Computed values

Q: What does r²SCAN give for Ir₄Ni (space group I4/m, #87)?
A: The mean Bader basin volume (Ni) is 9.5 Å³ and the mean Bader basin volume (Ir) is 14.6 Å³.

Task: estimate the r²SCAN result for V₄RuS₈ (space group P6₃/mmc, #194).
Answer: mean Bader basin volume (Ru) 13.7 Å³, mean Bader basin volume (V) 9.1 Å³ and mean Bader basin volume (S) 19.6 Å³

Task: estimate the r²SCAN result for La4ScMg3 (space group P4/mmm).
Answer: mean Bader basin volume (La) 32.8 Å³, mean Bader basin volume (Sc) 32.8 Å³ and mean Bader basin volume (Mg) 29.3 Å³

Task: estimate the r²SCAN result for Bi2SnF8 (space group C2/m).
Answer: mean Bader basin volume (Bi) 16.0 Å³, mean Bader basin volume (Sn) 19.1 Å³ and mean Bader basin volume (F) 13.4 Å³

Q: What does r²SCAN give for Ir₂SmSi₂ (space group I4/mmm, #139)?
A: The mean Bader basin volume (Sm) is 17.0 Å³, the mean Bader basin volume (Ir) is 21.3 Å³ and the mean Bader basin volume (Si) is 12.1 Å³.

Q: What does r²SCAN give for UTcNi2 (space group P4/mmm)?
A: The mean Bader basin volume (U) is 17.2 Å³, the mean Bader basin volume (Tc) is 15.2 Å³ and the mean Bader basin volume (Ni) is 12.2 Å³.

Q: What does r²SCAN give for Ru₃Lu₃Ce (space group R3m, #160)?
A: The mean Bader basin volume (Ce) is 20.3 Å³, the mean Bader basin volume (Lu) is 16.2 Å³ and the mean Bader basin volume (Ru) is 25.3 Å³.

Task: estimate the r2SCAN+rVV10 result for VBa₅N₅ (space group C2/m, #12).
Answer: mean Bader basin volume (Ba) 33.9 Å³, mean Bader basin volume (V) 7.9 Å³ and mean Bader basin volume (N) 19.2 Å³

Q: What does r²SCAN give for Sc4Mg3Co (space group P4/mmm)?
A: The mean Bader basin volume (Sc) is 16.7 Å³, the mean Bader basin volume (Mg) is 25.1 Å³ and the mean Bader basin volume (Co) is 30.0 Å³.

Q: What does r2SCAN+rVV10 give for SnRbI₂Br (space group P2₁/m, #11)?
A: The mean Bader basin volume (Rb) is 30.2 Å³, the mean Bader basin volume (Sn) is 27.4 Å³, the mean Bader basin volume (I) is 52.4 Å³ and the mean Bader basin volume (Br) is 44.8 Å³.

Q: What does r²SCAN give for TaAmNaKO₅ (space group P4/nmm, #129)?
A: The mean Bader basin volume (K) is 20.0 Å³, the mean Bader basin volume (Na) is 8.0 Å³, the mean Bader basin volume (Am) is 17.3 Å³, the mean Bader basin volume (Ta) is 10.5 Å³ and the mean Bader basin volume (O) is 15.7 Å³.

Q: What does r²SCAN give for Fe2Co3Ni4 (space group C2/m)?
A: The mean Bader basin volume (Fe) is 10.5 Å³, the mean Bader basin volume (Co) is 11.0 Å³ and the mean Bader basin volume (Ni) is 11.0 Å³.

Task: estimate the r²SCAN result for Ca3PdPt2 (space group Cmmm).
Answer: mean Bader basin volume (Ca) 12.8 Å³, mean Bader basin volume (Pd) 27.5 Å³ and mean Bader basin volume (Pt) 30.1 Å³

Task: estimate the r²SCAN result for BeO (space group F-43m, #216).
Answer: mean Bader basin volume (Be) 1.4 Å³ and mean Bader basin volume (O) 12.3 Å³

Task: estimate the r2SCAN+rVV10 result for LaSe₂F (space group Pm, #6).
Answer: mean Bader basin volume (La) 20.0 Å³, mean Bader basin volume (Se) 33.5 Å³ and mean Bader basin volume (F) 13.3 Å³

Q: What does r2SCAN+U give for Ra4CeMn3O12 (space group R-3m)?
A: The mean Bader basin volume (Ra) is 25.4 Å³, the mean Bader basin volume (Ce) is 14.9 Å³, the mean Bader basin volume (Mn) is 6.7 Å³ and the mean Bader basin volume (O) is 13.0 Å³.